First-principles data

Q: What does anisotropic Eliashberg theory in r2SCAN give for PdH in R3m (spin-orbit: if heavy)?
A: The anisotropic Eliashberg T_c (r2SCAN, with any spin-orbit correction) is 2.1 K.

Q: What does anisotropic Eliashberg theory in r2SCAN give for Ca2Tc6Zn7 in P31m, trigonal (spin-orbit: if heavy)?
A: The anisotropic Eliashberg T_c (r2SCAN, with any spin-orbit correction) is 0.4 K.